Calculated properties

Q: What does r²SCAN give for the strontium aluminum iridium oxide Sr6AlIr2O12 (C2/m)?
A: The mean Bader charge on strontium atoms is 1.59 e, the mean Bader charge on aluminum atoms is 2.59 e, the mean Bader charge on iridium atoms is 1.88 e and the mean Bader charge on oxygen atoms is -1.33 e.

Q: What does r²SCAN+rVV10 shifted to the HSE06 gap give for C10H10ClN3O2S (Cc)?
A: The 589 nm index of refraction with vibration direction nearly normal to (001) is 1.60, the b-axis refractive index at 589 nm is 1.84 and the principal refractive index at 589 nm (4° from a) is 1.95.

Task: estimate the HSE06 result for the (101) facet of ordered Mg0.5Zn0.5Hf2 (P4/mmm) (thickness t = 12.2 Å).
Answer: electron work function 3.30 eV

Task: estimate the r²SCAN+rVV10 result for Ag3Sn(100)/Bi2TeO6(110) (remark: this method failed a lab check: work of separation).
Answer: interface separation energy 1.19 J m-2